{"compound": "CuAl3P2Se2", "space_group": "P-4m2", "method": "r²SCAN+rVV10", "net magnetic moment [μB/formula unit]": 0.00}
{"compound": "Tc2H", "space_group": "P-31m", "method": "DFT-LDA", "net magnetic moment [μB per formula unit]": 0.00}
{"compound": "FeKTe2", "space_group": "C2/c", "method": "DFT (PBE)", "net moment per formula unit [μB]": 0.00}
{"compound": "Nb2PdBa3O9", "space_group": "P-3m1", "method": "r2SCAN meta-GGA", "net magnetic moment [μB per formula unit]": 0.00}
{"compound": "trivanadium heptoxide", "space_group": "C2/c", "method": "r²SCAN+rVV10", "remark": "the magnetic order is undecided", "total spin moment [μB/formula unit]": 1.0}
{"compound": "MnP-type iron monophosphide", "method": "vdW-DF-C09", "total magnetic moment [μB per formula unit]": 0.00}
{"compound": "GaMgTeIBr", "space_group": "R3m", "method": "r²SCAN+rVV10", "total magnetic moment per formula unit [Bohr magnetons]": 0.00}
{"compound": "Co3MgO6", "space_group": "C2/m", "method": "r2SCAN meta-GGA", "remark": "the magnetic order is undecided", "magnetic moment [μB/formula unit]": 0.00}
{"compound": "Al4CoMn5Fe2", "space_group": "I4mm", "method": "DFT (PBEsol)", "remark": "doubtful; another spin order may be lower", "magnetic moment [μB/formula unit]": 9.84}
{"compound": "TiPt2SiS6", "space_group": "P63/mmc", "method": "r²SCAN+rVV10", "remark": "the magnetic order is undecided", "net moment per formula unit [μB]": 0.45}
{"compound": "Ag3F8", "space_group": "P21/c", "method": "r²SCANh", "magnetic moment per formula unit [μB]": 0.00}
{"compound": "PtCoRh6", "space_group": "Cmmm", "method": "r2SCAN meta-GGA", "remark": "another spin order may be lower", "total magnetic moment [μB per formula unit]": 3.59}
{"compound": "CuNaSb2", "space_group": "Pna21", "method": "HSE06 hybrid DFT", "magnetic moment [μB per formula unit]": 0.00}
{"compound": "LiNi7", "space_group": "Fm-3m", "method": "HSE06 hybrid DFT", "magnetic moment per formula unit [μB]": 5.27}
{"compound": "cubic perovskite thallium manganese chloride", "space_group": "Pm-3m", "method": "vdW-DF-cx", "remark": "in its own antiferromagnetic order", "total magnetization [μB per formula unit]": 0.00}
{"compound": "Zr5Si3P", "space_group": "P63/mcm", "method": "r2SCAN meta-GGA", "magnetic moment [μB/formula unit]": 0.00}
{"compound": "MnLa3N", "space_group": "P4/mmm", "method": "r2SCAN meta-GGA", "remark": "doubtful; another spin order may be lower", "total magnetization [μB per formula unit]": 3.25}
{"compound": "MnZrO4", "space_group": "P21/c", "method": "optB88-vdW", "total magnetic moment per formula unit [μB]": 0.00}
{"compound": "gillespite-type CrSrSi4O10", "method": "vdW-DF-cx", "remark": "other calculations of this phase find no net moment", "net magnetic moment [μB/formula unit]": 4.0}
{"compound": "Au4Pt3Ni", "space_group": "R-3m", "method": "DFT (PBEsol)", "remark": "doubtful; another spin order may be lower", "net moment per formula unit [μB]": 0.55}
{"compound": "ScRuGe", "space_group": "P-62m", "method": "r2SCAN meta-GGA", "total magnetic moment [μB per formula unit]": 0.00}
{"compound": "tetragonal CoFe", "method": "HSE06 hybrid DFT", "total magnetic moment per formula unit [Bohr magnetons]": 4.99}
{"compound": "AlBeB", "space_group": "F-43m", "method": "HSE06 hybrid DFT", "net magnetic moment [μB/formula unit]": 0.00}
{"compound": "BiSrO3", "space_group": "P21/c", "method": "r²SCANh", "total magnetic moment per formula unit [Bohr magnetons]": 0.00}